At the r2SCAN+U level, manganese vanadium oxide (Mn₂VO₄) (Cm) shows a ρ of 4.76 g/cm³.
At the r²SCAN level, Fe₃Co intermetallic (P4/mmm) shows a ΔEf of -0.12 eV per atom.